Calculations on BaCaMo2O8 (I-4) with vdW-DF2 yield a volume of the unit cell (24 atoms) of 381.5 Å³. Calculations on Al1 Ni7 (I4/mmm, #139) with r²SCAN yield a cell volume V (Z = 2) of 172.0 Å³. Calculations on Hg4 S4 Te1 Zn1 (I-4, #82) with LC-ωPBE yield a cell volume of 498.1 Å³ and a number of formula units Z of 2. With PBEsol, we obtain for Ag4 Hf4 Sc3 Y1 (Cm, #8) a cell volume V of 493.5 Å³ and a number of formula units Z of 2. With r²SCAN, we obtain for Ni7 V1 (I4/mmm, #139) a cell volume (16 atoms) of 170.3 Å³. Calculations on Ag1 In1 Sn1 Te4 (I-4, #82) with r²SCAN yield a volume of the unit cell of 492.9 Å³ and a number of formula units Z of 2. With HSE06, we obtain for Mg3Al2N4 (P-3m1) a unit cell volume of 99.18 Å³ and a number of atoms in the cell of 9. With r²SCAN, we obtain for Ag2 Cu1 Ge2 P6 Si3 (I-42m, #121) a cell volume (Z = 4) of 1032 Å³. Calculations on forsterite (Mg2SiO4) (Pnma, #62) with RPBE yield a volume of the conventional unit cell of 309.7 Å³ and a number of formula units Z of 4. With PBEsol, we obtain for Ba4 H10 Sn1 (I4/m, #87) a unit cell volume (30 atoms) of 555.6 Å³. With r²SCAN, we obtain for In2 Mg1 Nd3 (P-3m1, #164) a unit cell volume (12 atoms) of 349.1 Å³ and a volume per atom of 29.09 Å³. Calculations on Lu2Zn2O5 (C2/c) with r²SCAN yield a unit cell volume (Z = 4) of 477.4 Å³. With r2SCAN+rVV10, we obtain for La4 P1 Te3 (Cmmm, #65) a volume of the conventional unit cell (Z = 2) of 515.8 Å³. With PBEsol, we obtain for Ag4 Ba1 Mg6 (P-6m2, #187) a cell volume V (Z = 1) of 244.2 Å³. Calculations on Ca1 N7 (C2/m, #12) with r²SCAN yield a unit-cell volume (Z = 4) of 698.9 Å³. Calculations on Co4 Mn3 Sn2 (P-3m1, #164) with PET-OMat-S (machine-learned potential) yield a conventional cell volume of 121.5 Å³ and a number of atoms in the cell of 9. Calculations on K1 O1 Rb1 (Pnma, #62) with r²SCAN yield a unit cell volume of 255.1 Å³ and a number of formula units Z of 4. With r2SCAN+rVV10, we obtain for H6 Na2 O6 Pb1 (R-3, #148) a cell volume (hexagonal axes) of 430.7 Å³ and a number of atoms in the cell of 45. Calculations on ordered W0.5Mo0.5 (Cmme, #67) with EAM (force field) yield a unit-cell volume of 126.2 Å³ and a number of atoms in the cell of 8. Calculations on O6 Pd3 Sc1 (Cmmm, #65) with r²SCAN yield a volume of the conventional unit cell of 227.6 Å³ and a number of atoms in the cell of 20. Calculations on Pd3 Ti1 (I4/mmm, #139) with r2SCAN+rVV10 yield a conventional cell volume (Z = 2) of 117.4 Å³. Calculations on Br3 Ca1 K1 (Cmcm, #63) with HSE06 yield a volume of the unit cell (20 atoms) of 663.7 Å³. Calculations on AuCd (P4/mmm) with HSE03+SOC yield a unit cell volume of 37.75 Å³, a number of atoms in the cell of 2 and a volume per atom of 18.88 Å³. Calculations on GeSi3C4 (I-42m) with r2SCAN+rVV10 yield a volume of the unit cell of 170.7 Å³ and a number of formula units Z of 2.